With DFT-HSE06, we obtain for Tm<sub>2</sub>S<sub>3</sub> in R-3c, rhombohedral (remark: 4f levels left out) a calculated band gap of 3.5 eV. Experimentally, Tm2S3 (cubic) has a band gap of 2.43 eV. With DFT-HSE06, we obtain for the (010) facet of Sc<sub>6</sub>Se<sub>2</sub>S<sub>3</sub> in C2/m, monoclinic (5.5 Å film) a calculated band gap of 0.0 eV. Calculations on Be<sub>5</sub>Te<sub>4</sub>S in I-4, tetragonal with DFT-HSE06 yield a calculated band gap of 2.8 eV. Calculations on ZrW<sub>2</sub>SSe<sub>5</sub> in Cm, monoclinic with DFT-HSE06 yield a calculated band gap of 0.0 eV. With AM05, we obtain for LaNiZnGe<sub>2</sub> in I-4m2, tetragonal (on the lattice of LaPdZnGe2) a calculated band gap of 0.0 eV. With DFT-HSE06, we obtain for K<sub>5</sub>OsO<sub>6</sub> in C2/m, monoclinic a calculated band gap of 1.5 eV. Calculations on FeCo<sub>3</sub>Al<sub>2</sub> in P4/mmm, tetragonal with DFT-PBEsol yield a calculated band gap of 0.0 eV. With r2SCAN+rVV10, we obtain for Tl<sub>2</sub>PoCl<sub>6</sub> in P2<sub>1</sub>/c, monoclinic a calculated band gap of 3.5 eV.